Calculated properties

According to r2SCAN meta-GGA, Ti$_5$Zn (space group P$\bar{6}$2m, hexagonal) has an average Bader volume of Ti of 16.0 Å3 and an average Bader volume of Zn of 19.8 Å3. According to r2SCAN meta-GGA, YRhGe3 (space group I4mm) has an average Bader volume of Y of 16.4 Å3, an average Bader volume of Rh of 20.9 Å3 and an average Bader volume of Ge of 19.0 Å3.